{"formula": "rhombohedral AmCs8O6", "sg": "R-3", "xc": "HSE06", "computed band gap [eV]": 1.63}